DyMnO3 in P63cm / r²SCAN+U / bulk modulus K: 169 GPa; vs experimental value: DyMnO3 (orthorhombic distorted perovskite, Pnma): bulk modulus 192 GPa (powder, 298 K, Birch-Murnaghan fit, synchrotron high-pressure XRD)
orthorhombic Zr5Sb in Cmmm / r2SCAN / bulk modulus K: 100 GPa
orthorhombic nickel orthosilicate in Pnma / r²SCAN+U+rVV10 / bulk modulus K: 167 GPa; vs experimental value: bulk modulus 165.3 GPa (olivine, single crystal, 298 K, adiabatic, Hill average of single-crystal constants, Brillouin scattering)
rhombohedral Lu3GaO6 in R-3 / r2SCAN / bulk modulus K: 173 GPa